1. TaNbRu₄Pt₂ (space group I4/mmm, no. 139): HSE06 volume of the unit cell 232.9 Å³, number of formula units Z 2, volume per atom 14.56 Å³